First-principles data

With DFT-r2SCAN, we obtain for tetragonal Ga7PdY2 (P4mm, no. 99) an optical dielectric constant (real part, 633 nm) of -5.6 and an Im(ε) at 633 nm of 34. With HSE06 + SOC, we obtain for holes in Sr3P14 (P21/c) a (S²σ/τ)_max at T = 300 K of 13 ×10¹⁰ W/(m K² s), a (S²σ/τ)_max at T = 600 K of 19 ×10¹⁰ W/(m K² s) and a (S²σ/τ)_max at T = 900 K of 22 ×10¹⁰ W/(m K² s). Calculations on TiFe2Cd (P4/mmm) with BEEF-vdW (remark: doubtful) yield a density of states within about 0.2 eV of the Fermi energy of 0.684 states/eV per atom, a Fermi-surface average of vF of 2.178 10⁵ m/s, a degree of spin polarisation around EF of -79.29 %, a largest single-site spin moment (m_max) of 1.560 Bohr magnetons, a magnetocrystalline anisotropy per atom (positive favours an easy axis over an easy plane) of 0.132 meV atom⁻¹ and a uniaxial magnetocrystalline anisotropy constant Ku (positive for easy axis) of 1.559 MJ/m³. Calculations on tetragonal CrScO4 (I4_1/amd, no. 141) (started as I41/amd) with DFT-r2SCAN yield an atomic volume of 12 Å³ per atom. With DFT-PBEsol, we obtain for hexagonal Mo2ZrHf3N6 (P-6m2, no. 187) (remark: doubtful) a phonon contribution to the basal-plane electrical resistivity at 300 K of 153.9 μΩ·cm, a phonon contribution to the c-axis resistivity at 300 K of 151.6 μΩ·cm, an electron-phonon coupling constant λ of 1.309 and an electron mean free path at 300 K of 1.379 nm. With OFR2, we obtain for kesterite-type ZnCu2GeS4 a ΔHf of -0.5 eV per atom. Calculations on orthorhombic Cr5Nb (Cmmm, no. 65) with DFT-PBEsol yield a density of states within about 0.2 eV of the Fermi energy of 0.635 states/eV per atom. Calculations on triclinic TaFe2NiO6 (P1, no. 1) with r2SCAN+U yield a density ρ of 6.94 g/cm3 and a decomposition energy ΔEd (compound minus competing phases) of 50 meV atom⁻¹. Calculations on orthorhombic Mg2BeSeTe2 (Imm2, no. 44) (+2.4% biaxial strain in the (010) plane) with PET-OMat-S (machine-learned potential) yield an atomic volume of 29 Å³ per atom. Calculations on trigonal PuYNaCl6 (P-31c, no. 163) with r2SCAN+U yield an atomic volume of 29 Å³ per atom. Calculations on holes in Ga3AsS3 (Cm) with r2SCAN + SOC yield a Seebeck coefficient α for a doping density of 1e+18/cm³ at 600 K of 636 μV K⁻¹, a Seebeck coefficient α for a doping density of 1e+19/cm³ at 600 K of 438 μV K⁻¹, a Seebeck coefficient α for a doping density of 1e+20/cm³ at 600 K of 242 μV K⁻¹ and a Seebeck coefficient α for a doping density of 1e+21/cm³ at 600 K of 64 μV K⁻¹. With DFT-r2SCAN, we obtain for tetragonal GaZn2La3 (P4/mmm, no. 123) a ΔHf of -0.4 eV per atom. With DFT-r2SCAN, we obtain for hexagonal AlAuZr4N2 (P-6m2, no. 187) an atomic volume of 16 Å³ per atom. With r2SCAN+rVV10, we obtain for Cmcm CaPtO3(011) on Pa-3 MgSe2(100) a W_sep of 1.25 J m-2, a shortest interatomic distance across the interface of 1.92 angstrom and a potential step due to the interface dipole of 0.269 eV. With r2SCAN with HSE06 band edges, we obtain for the Ni_Ge defect in triclinic Na4GeO4 (P-1, no. 2) a FWHM at 300 K of the luminescence from hole capture by a centre of charge -1 of 0.57 eV. Calculations on monoclinic FeTlLiCl5 (C2/c, no. 15) with r2SCAN+U+rVV10 shifted to the HSE06 gap yield a principal refractive index at 589 nm (26° from a) of 1.96, a refractive index n for 589 nm light polarised at 46° to the c axis of 1.99 and a nb(589 nm) of 2.01. Calculations on U2O2Te (I4/mmm) with DFT-r2SCAN yield a cohesive energy per atom of 6.47 eV per atom, a density ρ of 10.3 g/cm3 and a formation energy with SOC of -2.657 eV per atom. Calculations on orthorhombic Al5Pd4La2 (Fmmm, no. 69) with DFT-r2SCAN yield a reflectance (λ = 450 nm) of 45 %, a reflectance (λ = 550 nm) of 50 %, a reflectance (λ = 633 nm) of 53 % and a reflectance (λ = 650 nm) of 53 %. With r2SCAN + SOC, we obtain for electrons in Ga2Ti2O7 (P21/c) a Seebeck coefficient α for a doping density of 1e+18/cm³ at 600 K of -788 μV K⁻¹, a Seebeck coefficient α for a doping density of 1e+19/cm³ at 600 K of -590 μV K⁻¹, a Seebeck coefficient α for a doping density of 1e+20/cm³ at 600 K of -392 μV K⁻¹ and a Seebeck coefficient α for a doping density of 1e+21/cm³ at 600 K of -193 μV K⁻¹. Calculations on RbMgScCl6 (P-31c) with r2SCAN+rVV10 yield a one-dimensional rms displacement of Rb atoms at 0 K of 0.058 angstrom, a one-dimensional rms displacement of Mg atoms at 0 K of 0.064 angstrom, a one-dimensional rms displacement of Sc atoms at 0 K of 0.053 angstrom and a one-dimensional rms displacement of Cl atoms at 0 K of 0.068 angstrom. Calculations on the V_Te defect in orthorhombic GaSc3Te6 (Cmc2_1, no. 36) (site 8b at 0.16 0.04 0.3, in the growth that favours it most) with r2SCAN+rVV10 with HSE06 band edges (remark: further charges may be stable) yield a formation energy (charge +2, Fermi level at VBM) of 0.25 eV, a formation energy (charge +1, Fermi level at VBM) of 1.20 eV and a formation energy (charge 0, Fermi level at VBM) of 2.23 eV. With HSE06 + SOC, we obtain for In0.25Ga0.75As0.125Sb0.875/In0.5Al0.5As0.625Sb0.375 on GaSb(001) a CBM of the second layer relative to the first layer of 0.100 eV, a VBM of the first layer relative to the second layer of 0.493 eV, a calculated bandgap of the first layer of 0.361 eV and a calculated bandgap of the second layer of 0.954 eV. Calculations on cubic CoFeMnTa (F-43m, no. 216) with DFT-r2SCAN (remark: metallic, and in good metals electrons carry most of the heat) yield a B/G of 2.36, a speed of sound (longitudinal) of 5.36 km s⁻¹, a transverse wave speed cT of 2.79 km s⁻¹, a mean acoustic wave velocity of 3.12 km s⁻¹, a TD of 396 K and a minimum phonon thermal conductivity of 1.1 W m-1 K-1. Calculations on rhombohedral Bi2Ge3Se6 (R3m, no. 160) (at 300 K) with r2SCAN+rVV10 yield a phonon frequency at which cumulative κ_lat reaches 50% of the total of 50 cm^-1 and a phonon frequency at which cumulative κ_lat reaches 90% of the total of 91 cm^-1.